Simulation summary

According to r²SCAN+rVV10, B6O (0001) (R-3m)/SrMg2Sb2 (0001) (P-3m1) has a work of interfacial separation of 1.46 J m-2, a minimum atom–atom distance between film and substrate of 2.21 Å and an interface dipole Δ of 1.46 eV.
According to r²SCAN+rVV10, a Ru (0001)/Ta-terminated tungsten carbide-structured TaN (10−11) stack has a work of separation (WoS) of 4.99 J m-2, a min(W_sep, 2γ_metal) of 4.99 J m-2, an angle of contact of 57.5 ° and an equilibrium interfacial distance d0 of 2.26 Å.